Calculated properties

[r²SCAN] Y2Si3O3N4 [P-421m, no. 113]: Pugh's ratio B/G = 1.68, compressional wave velocity = 8.44 km/s, transverse sound velocity = 4.86 km/s, mean sound velocity v_m = 5.40 km/s, characteristic Debye temperature Θ = 707 K, minimum lattice thermal conductivity κ_min = 2.0 W/m·K